Mg3La2YZn6In3 (space group F222) by SOGGA (remark: doubtful: it includes the strain energy of another functional's geometry) -> mixing enthalpy with respect to F222 MgLaZn2In and F222 MgYZn2In 2.067 meV/atom